Task: estimate the phonons alone in r²SCAN, at 300 K result for rhombohedral B₂CScTi in #160.
Answer: mean free path of conduction electrons at 300 K with the r2SCAN meta-GGA 10.8 nm

Task: estimate the G0W0 from r²SCAN result for Ba3WO5Cl2 in Amm2.
Answer: min. Eg^dir (G0W0, r2SCAN start) 5.72 eV and ΔEg (direct minus fundamental, G0W0 from r²SCAN) 0.00 eV

Q: What does r²SCAN+rVV10 give for hexagonal K₃P in #194?
A: The heat of formation is -0.36 eV atom⁻¹.

Task: estimate the phonons alone in r²SCAN, at 300 K result for ThIr3 in Pm-3m.
Answer: mean free path of conduction electrons at 300 K with the r2SCAN meta-GGA 11.6 nm

Task: estimate the MACE-MPA-0 (machine-learned potential) result for CdBi2O6 in P42/mnm.
Answer: lowest ω_opt(Γ) (< 0 if imaginary) 59.50 cm^-1

Q: What does mBJ give for rhombohedral N₃Na?
A: The computed Eg^dir is 5.710 eV.

Q: What does DFT (r2SCAN) give for tetragonal GaGe₂Mo₅ in #140?
A: The heat of formation is -0.14 eV atom⁻¹.

Q: What does PBE+D3(BJ) give for rhombohedral Al₂NP in #160 (-2.4% biaxial strain parallel to (0001))?
A: The C44 is 44.69 GPa, the energy relative to the unstrained structure is 12.12 meV per atom, the average in-plane normal stress (+ tensile, − compressive) is -5.758 GPa and the Hill-averaged Poisson ratio is 0.318.